{"formula": "BaIrIn2 intermetallic", "sg": "R3m, rhombohedral", "case": "Ge on the In site (site 2 of 2), 1/16 substitution", "xc": "HSE06 hybrid DFT", "density of states within about 0.4 eV of the Fermi level [states/eV per atom]": 0.423}
{"formula": "Zr2NiGa3 intermetallic", "sg": "R-3m, rhombohedral", "xc": "optPBE-vdW", "density of states within about 0.4 eV of the Fermi level [states/eV per atom]": 0.842}
{"formula": "beta-W", "xc": "MS-B86bl", "density of states within about 0.4 eV of the Fermi level [states/eV per atom]": 0.422}
{"formula": "Y5Al3C4 (yttrium aluminum carbide)", "sg": "P4/mbm, tetragonal", "xc": "HSE06 hybrid DFT", "density of states within about 0.4 eV of the Fermi level [states/eV per atom]": 0.238}
{"formula": "Mg3Y3Pt2Cu intermetallic", "sg": "P31m, trigonal", "xc": "rMS-RPBEl", "density of states within about 0.4 eV of the Fermi level [states/eV per atom]": 0.717}
{"formula": "TaTi3V6W2", "sg": "R-3m", "case": "R-3m order with 50% unlike pairs", "xc": "DFT (PBEsol)", "density of states within about 0.4 eV of the Fermi level [states/eV per atom]": 1.510, "shear modulus (Hill average) [GPa]": 43.11, "Young's modulus (Hill average) [GPa]": 120.3, "highest zone-centre vibration of the computed cell [cm⁻¹]": 378.7, "energy relative to the R3m order [meV/atom]": 0.278, "Poisson's ratio (Hill average)": 0.395}
{"formula": "Pt3Ni4 intermetallic", "sg": "R-3m, rhombohedral", "xc": "r2SCAN-L", "density of states within about 0.4 eV of the Fermi level [states/eV per atom]": 1.239, "spin polarisation near the Fermi level [%]": -48.11, "largest spin moment on one atom [μB]": 0.787}
{"formula": "WCoGe2Si2", "sg": "P4/mmm", "xc": "LAK", "density of states within about 0.4 eV of the Fermi level [states/eV per atom]": 0.268}
{"formula": "Rh2Ni4In7Sn intermetallic", "sg": "Pm, monoclinic", "xc": "r2SCAN meta-GGA", "density of states within about 0.4 eV of the Fermi level [states/eV per atom]": 0.620}
{"formula": "Mo2As2P", "sg": "Imm2, orthorhombic", "case": "30% unlike-species pairs, Imm2 ordering", "xc": "revTPSS", "density of states within about 0.4 eV of the Fermi level [states/eV per atom]": 0.262}
{"formula": "WCrSi4C6", "sg": "P3m1, trigonal", "case": "ε_biax = +2.4% in the (0001) plane, all other strains zero", "xc": "MS0", "density of states within about 0.4 eV of the Fermi level [states/eV per atom]": 0.183, "spin polarisation near the Fermi level [%]": 15.48, "largest spin moment on one atom [μB]": 2.167}
{"formula": "IrNiSe4", "sg": "C2/m", "xc": "rVV10", "density of states within about 0.4 eV of the Fermi level [states/eV per atom]": 0.525}
{"formula": "TaW3Se8", "sg": "Imm2", "case": "Br substituting for Se (site 4 of 4), 1 in 16", "xc": "GFN1-xTB (tight binding)", "density of states within about 0.4 eV of the Fermi level [states/eV per atom]": 0.358}
{"formula": "TaVN (tantalum vanadium nitride)", "sg": "P3m1, trigonal", "case": "Nb on the Ta site, 1/9 substitution", "xc": "rev-vdW-DF2", "density of states within about 0.4 eV of the Fermi level [states/eV per atom]": 0.532}
{"formula": "TiCoNiAl intermetallic", "sg": "P4222, tetragonal", "xc": "MS-PBEl", "density of states within about 0.4 eV of the Fermi level [states/eV per atom]": 0.800}
{"formula": "Hf2Zr2S5Te3", "sg": "Pm, monoclinic", "xc": "rVV10", "density of states within about 0.4 eV of the Fermi level [states/eV per atom]": 0.192}
{"formula": "ScZr4N4 (scandium zirconium nitride)", "sg": "I4/m, tetragonal", "case": "Y on the Sc site, 1/4 substitution", "xc": "HSE03", "density of states within about 0.4 eV of the Fermi level [states/eV per atom]": 0.307}
{"formula": "Cr2Pd9Sb (chromium palladium antimonide)", "sg": "P4/mmm, tetragonal", "case": "neutral vacancy on the Cr sublattice, calculated in a cell of 24 atoms", "xc": "HSE06 hybrid DFT", "density of states within about 0.4 eV of the Fermi level [states/eV per atom]": 0.569, "spin polarisation near the Fermi level [%]": 36.60, "net spin moment of the cell [μB]": 8.931, "largest spin moment on one atom [μB]": 3.718}
{"formula": "Mg2TaAlB8 (magnesium tantalum aluminum boride)", "sg": "P6/mmm, hexagonal", "xc": "SCAN", "density of states within about 0.4 eV of the Fermi level [states/eV per atom]": 0.146}
{"formula": "ordered HfS1.25Te0.75", "sg": "P3m1, trigonal", "xc": "MVS", "density of states within about 0.4 eV of the Fermi level [states/eV per atom]": 0.198}
{"formula": "CrWN2 (chromium tungsten nitride)", "sg": "Cm, monoclinic", "case": "Mn on the Cr site, 1/8 substitution", "xc": "r2SCAN meta-GGA", "density of states within about 0.4 eV of the Fermi level [states/eV per atom]": 0.347, "spin polarisation near the Fermi level [%]": -4.04, "net spin moment of the cell [μB]": 0.844, "largest spin moment on one atom [μB]": 3.945}
{"formula": "YPtPdIn intermetallic", "sg": "P-3m1, trigonal", "case": "neutral vacancy on the Pt sublattice, calculated in a cell of 32 atoms", "xc": "AM05", "density of states within about 0.4 eV of the Fermi level [states/eV per atom]": 0.536}
{"formula": "TiMoAuAl intermetallic", "sg": "Pmmm, orthorhombic", "xc": "r2SCAN meta-GGA", "density of states within about 0.4 eV of the Fermi level [states/eV per atom]": 0.598}
{"formula": "Hg4SrBi2", "sg": "R-3m", "xc": "DFT (PBEsol)", "density of states within about 0.4 eV of the Fermi level [states/eV per atom]": 0.342}
{"formula": "NiAs-type TiS", "case": "Ta on the Ti site, 1/18 substitution", "xc": "DFT (PBEsol)", "density of states within about 0.4 eV of the Fermi level [states/eV per atom]": 0.546}
{"formula": "NaLaNiCuAs2", "sg": "P-6m2", "case": "-1.6% biaxial strain in the (0001) plane", "xc": "HSE06 hybrid DFT", "density of states within about 0.4 eV of the Fermi level [states/eV per atom]": 0.253, "energy relative to the unstrained cell [meV/atom]": 6.718, "mean in-plane stress, positive in tension [GPa]": -3.395}
{"formula": "MnP2 (manganese phosphide)", "sg": "P6/mmm, hexagonal", "xc": "MN15-L", "remark": "not the ground state", "density of states within about 0.4 eV of the Fermi level [states/eV per atom]": 0.469, "largest spin moment on one atom [μB]": 4.496}
{"formula": "Ta5AlSi2", "sg": "Fmmm", "case": "In substituting for Al, 1 in 4", "xc": "HSE06 hybrid DFT", "density of states within about 0.4 eV of the Fermi level [states/eV per atom]": 0.212}
{"formula": "Y3AgZn2 intermetallic", "sg": "P4/mmm, tetragonal", "xc": "WC", "density of states within about 0.4 eV of the Fermi level [states/eV per atom]": 0.877}
{"formula": "Ga3AlN3As", "sg": "Cm, monoclinic", "case": "Si on the Ga site (next to 4 N), 16.7% Si-doped", "xc": "HSE06 hybrid DFT", "density of states within about 0.4 eV of the Fermi level [states/eV per atom]": 0.053}
{"formula": "WCo intermetallic", "sg": "Pmma, orthorhombic", "xc": "rVV10", "density of states within about 0.4 eV of the Fermi level [states/eV per atom]": 0.965, "highest zone-centre vibration of the computed cell [cm⁻¹]": 260.2}
{"formula": "SrCa3Pt intermetallic", "sg": "Pm-3m, cubic", "xc": "HSE12", "density of states within about 0.4 eV of the Fermi level [states/eV per atom]": 0.524}